First-principles data

scandium tantalum oxide (ScTaO4) in #14, 300 K | r2SCAN meta-GGA | phonon thermal conductivity (κph): 9.1 W/(m K) | lattice thermal conductivity without isotope scattering: 9.2 W/(m K) | lattice thermal conductivity κL for 100 nm grains: 6.7 W/(m K) | thermal diffusivity α (lattice only): 3.5 mm²/s | CV: 2.64 MJ/(m³ K) | heat-capacity-weighted anharmonic phonon linewidth as a percentage of frequency: 2.3
vanadium cobalt antimonide (V4Co5Sb5) in #82, 300 K | r2SCAN meta-GGA | a-axis lattice thermal conductivity: 12 W/(m K) | b-direction phonon thermal conductivity kph: 12 W/(m K) | κL,c: 14 W/(m K)
erbium iron oxide (ErFeO3) in #62, 600 K | r2SCAN+U | a-axis lattice thermal conductivity: 2.8 W/(m K) | b-direction phonon thermal conductivity kph: 2.5 W/(m K) | κL,c: 2.8 W/(m K)
Ac2NI2Cl in Ibam, at 300 K | r2SCAN+rVV10 | phonon thermal conductivity (κph): 1.5 W/(m K) | lattice thermal conductivity without isotope scattering: 1.6 W/(m K) | lattice thermal conductivity κL for 100 nm grains: 1.3 W/(m K) | thermal diffusivity α (lattice only): 1.2 mm²/s | CV: 1.27 MJ/(m³ K) | heat-capacity-weighted anharmonic phonon linewidth as a percentage of frequency: 2.0